Calculations on La2Te [Pnma] with DFT-PBEsol yield a unit cell volume (36 atoms) of 1166 Å³.
Calculations on Sc₂SbTe [No. 166] with DFT-PBEsol yield a unit cell volume (hexagonal axes) of 294.0 Å³ and a number of atoms in the cell of 12.
With DFT (LDA), we obtain for calcium selenate [No. 82] a unit cell volume of 299.7 Å³, a number of atoms in the cell of 12 and a volume per atom of 24.97 Å³.
Calculations on PbSn₄O₉ [No. 5] with MACE-MPA-0 (machine-learned potential) yield a unit cell volume of 450.7 Å³, a number of atoms in the cell of 28 and a volume per atom of 16.10 Å³.
Calculations on AgGeTeO₆ [No. 15] with DFT-r2SCAN yield a unit cell volume of 430.9 Å³, a number of atoms in the cell of 36 and a volume per atom of 11.97 Å³.
With DFT-PBEsol, we obtain for PdAgBe₄ [No. 216] a unit cell volume of 244.6 Å³, a number of formula units Z of 4 and a volume per atom of 10.19 Å³.
Calculations on SrMg₅P₄ [No. 164] with r²SCAN+rVV10 yield a unit cell volume (Z = 1) of 211.3 Å³ and a volume per atom of 21.13 Å³.
With DFT-PBEsol, we obtain for La₃Ga₂Al₂Cl [No. 8] a unit cell volume of 753.6 Å³ and a number of formula units Z of 4.
Calculations on ScHfV2P2 [I4mm] with PET-OMAD-S (machine-learned potential) yield a unit cell volume (Z = 2) of 176.8 Å³ and a volume per atom of 14.73 Å³.
With DFT (LDA), we obtain for CaMgPF [No. 129] a unit cell volume (Z = 2) of 135.0 Å³.
With DFT-PBE, we obtain for CuSn₃ [No. 221] a unit cell volume of 97.75 Å³ and a number of atoms in the cell of 4.
With r²SCAN+D4, we obtain for WSeS [P-3m1] a unit cell volume of 237.2 Å³ and a number of atoms in the cell of 12.
Calculations on TaSi4C5 [R3m] with PET-OMAD-S (machine-learned potential) yield a unit cell volume (hexagonal axes) of 332.8 Å³ and a number of formula units Z of 3.
Calculations on In₄BP₄Sb [No. 44] with GAM yield a unit cell volume (Z = 2) of 494.0 Å³.
Calculations on ordered Ta₃Mo₀.₅W₁.₅ [No. 38] with PET-MAD-S 1.6 (machine-learned potential) yield a unit cell volume (20 atoms) of 341.8 Å³ and a volume per atom of 17.09 Å³.
Calculations on MgIr₈ [No. 139] with SevenNet-0 (machine-learned potential) yield a unit cell volume of 267.8 Å³ and a number of atoms in the cell of 18.
Calculations on chromium tetrafluoride [No. 15] with r²SCAN+U+rVV10 yield a unit cell volume (Z = 16) of 934.4 Å³ and a volume per atom of 11.68 Å³.
With DFT-PBEsol, we obtain for WAl₁₂ [No. 204] a unit cell volume (Z = 2) of 428.2 Å³.
Calculations on Sn2SiGe2 [Cm] with DFT-HSE06 yield a unit cell volume (20 atoms) of 534.2 Å³.
With DFT-PBEsol, we obtain for TiNb2Al [P42/mmc] a unit cell volume of 134.0 Å³ and a number of formula units Z of 2.
Calculations on titanium orthosilicate [No. 119] with DFT-r2SCAN yield a unit cell volume (12 atoms) of 120.1 Å³ and a volume per atom of 10.01 Å³.
Calculations on CsLiMgO₂ [No. 12] with DFT-HSE06 yield a unit cell volume (20 atoms) of 307.9 Å³ and a volume per atom of 15.40 Å³.
With HSEsol, we obtain for Al₂GeTe [No. 122] a unit cell volume (Z = 4) of 419.8 Å³.
Calculations on ordered GaBr₀.₇₅Cl₀.₂₅ [No. 8] with r²SCAN+D3(BJ) (remark: doubtful: it relaxed to a cell whose proportions differ from the given one's by over 8%) yield a unit cell volume (16 atoms) of 457.0 Å³.